fcc Al (100) on tetragonal K₂PtCl₄ (111) was studied in r2SCAN+rVV10, where its closest atomic contact across the interface equals 2.29 angstrom and its interface dipole equals 0.348 eV.
Within DFT (r2SCAN), AuGeAs in C2 is found to have a calculated band gap of 0.26 eV.
Within DFT-PBEsol, Cu₂Al₃ in P3̄m1 is found to have a lowest Γ-point phonon frequency excluding acoustic modes (imaginary reported as negative) of 126.1 1/cm.
Within r2SCAN with HSE06 band edges, a V_O center in Y₃ScO₆ in R3̄ (site 18f at 0.03 0.21 0.4) (remark: further charges may be stable) is found to have a zero-phonon energy for hole capture at a centre of charge +1 of 3.14 eV and a mean phonon energy of the q → q + 1 hole-capture transition with q = +1 of 49 meV.
Within DFT (r2SCAN), Nb₅B₆ in Cmmm (remark: without LO-TO splitting) is found to have a highest-frequency Γ mode without LO–TO splitting of 752 1/cm.
Within DFT (r2SCAN), CsRbAgSb in P2₁/m (remark: without LO-TO splitting) is found to have a highest-frequency Γ mode without LO–TO splitting of 188 1/cm.
CaAg₃Zn₂ in Cmmm was studied in DFT-PBEsol (remark: without LO-TO splitting), where its highest-frequency Γ mode without LO–TO splitting equals 218 1/cm.
the amorphous La₀.₉Si₀.₁O₁.₅₅/GaN insulator-semiconductor interface was studied in r2SCAN with hybrid band edges (remark: a learned potential made the glass; this method failed a lab check: barrier for electrons), where its conduction band lineup (La₀.₉Si₀.₁O₁.₅₅ measured from GaN) equals 2.07 eV.